Simulation summary

Compound	Space group	System	Method	Result	measured
C2Hf3N	P-3m1	shear strain of +5.4% between the [0001] and [1-100] directions	vdW-DF-C09	density of states N(E) averaged over approximately EF ± 0.2 eV 0.160 states/eV per atom; strain-induced change in total energy 23.80 meV atom⁻¹; shearing stress (τ) 11.80 GPa	-
LaO3Ti	Imma	-	DFT-HSE06	density of states N(E) averaged over approximately EF ± 0.2 eV 0.358 states/eV per atom	-
S3SeWZr	Pm	-	TM	density of states N(E) averaged over approximately EF ± 0.2 eV 0.553 states/eV per atom	-
CoPt	P-3m1	(0001)-plane biaxial strain: +1%	LAK	density of states N(E) averaged over approximately EF ± 0.2 eV 0.693 states/eV per atom; ⟨vF⟩ 4.642 10⁵ m/s; spin polarisation near the Fermi level -49.93 %; largest on-site spin moment 2.159 μ_B; strain-induced change in total energy 3.201 meV atom⁻¹; ⟨σ∥⟩ (tension positive) 3.466 GPa	unstrained CoPt (CuAuI type, P4/mmm): ordered moment = 1.6 μB (for Co, ordered)
Mg5Y	P4/mmm	-	optPBE-vdW	density of states N(E) averaged over approximately EF ± 0.2 eV 0.569 states/eV per atom	-
Y3ScC2S2	P3m1	-	optB88-vdW	density of states N(E) averaged over approximately EF ± 0.2 eV 0.036 states/eV per atom	-
CaSrF2	R-3m	-	AM05	density of states N(E) averaged over approximately EF ± 0.2 eV 0.473 states/eV per atom; ⟨vF⟩ 2.404 10⁵ m/s	-
hexagonal GaTe	-	uniaxially strained by +2.4% along [1-100]	rVV10	density of states N(E) averaged over approximately EF ± 0.2 eV 0.030 states/eV per atom; strain-induced change in total energy 3.201 meV atom⁻¹; longitudinal stress in uniaxial tension (+) or compression (−) 1.337 GPa	-